DFT results

NaInTe2 (sodium indium telluride) (R-3m, No. 166); r2SCAN+rVV10; static k value 19.8
NaAgClBr (R3m, No. 160), +1% biaxial strain in the (0001) plane; GGA-PBE; static k value 11.5
Al2PAs (R3m); DFT-LDA; static k value 10.9
elpasolite (K2NaAlF6); r2SCAN+rVV10; static k value 5.8
RbN3 (P4/mmm); GGA-PBEsol; static k value 6.3
CaCu2S2 (P-3m1); r2SCAN+rVV10; static k value 12.1
2H-AlP, on the lattice of GaP; GGA-PBE; static k value 10.4 [measured: unstrained AlP (zincblende, F-43m): static permittivity = 9.8 (298 K)]
ceria (CeO2) (Fm-3m), at 2 GPa; GGA-PBEsol; static k value 27.3 [measured: CeO2 (cubic, Fm-3m) at ambient pressure: static permittivity = 26]
GaAl3As4 (Amm2), +1.5% uniaxial strain along [100]; GGA-PBEsol (remark: doubtful: the k-mesh, or the interpolation on it, may be too coarse); static k value 12.7
monoclinic HfO2 (P21/c); GGA-PBEsol; static k value 17.5 [measured: static permittivity = 18 (monoclinic, 298 K, approximate)]
Li7TaO6 (lithium tantalum oxide) (R3, No. 146); r²SCAN; static k value 12.3
Sc2Ge2O7 (I-42d); r²SCAN; static k value 27.9
KLaPdO3 (C2/m); r2SCAN+rVV10; static k value 13.2
wurtzite AlSb (P63mc, No. 186), +4.5% shear strain between [11-20] and [0001]; GGA-PBE (remark: doubtful); static k value 13.2 [measured: unstrained AlSb (F-43m): static permittivity = 11 (300 K)]
InAlO3 (Cm); GGA-PBE; static k value 16.3
CaSn(BO3)2 (R-3, No. 148); r²SCAN; static k value 8.5
BiB3S6 (P21/c, No. 14); r2SCAN+rVV10; static k value 8.3
double perovskite Ba2ScNbO6 (Fm-3m); GGA-PBE (remark: doubtful); static k value 63.3 [measured: Ba2ScNbO6 (phase not stated): static permittivity = 35.7 (ceramic, microwave)]
ZrS3 (P21/m); PBE+D3(BJ) (remark: doubtful); static k value 11.2
PbSb2O6-type SrSb2O6 (P-31m), +3% biaxial strain in the (0001) plane, other dimensions held; GGA-PBE; static k value 10.9
BaNbO2N (P4mm, No. 99); GGA-PBEsol; static k value 51.0
SrMgSe2 (strontium magnesium selenide) (R-3m, No. 166), -2.25% biaxial strain in the (0001) plane, other dimensions held; GGA-PBEsol; static k value 12.8
BaHPO3 (R3m); r2SCAN+rVV10; static k value 9.4
Zn(HCO2)(OH) (Cc); r²SCAN; static k value 6.7
Li3AlF6 (lithium aluminum fluoride) (R3, No. 146); GGA-PBEsol; static k value 7.7
HfZrO4 (hafnium zirconium oxide) (Pc, No. 7), +1% biaxial strain in the (010) plane; GGA-PBEsol; static k value 19.7 [measured: Hf0.5Zr0.5O2 (alloy, Pca21): static permittivity = 33.66 (at 100 kHz, 12 nm ALD ferroelectric film between TiN electrodes, annealed at 500 °C, from butterfly-shaped voltage sweep, capacitance-voltage)]
KLaBi2O6 (potassium lanthanum bismuth oxide) (R3, No. 146); r²SCAN; static k value 26.3
ThGeSiN4 (I-4, No. 82); r²SCAN; static k value 19.1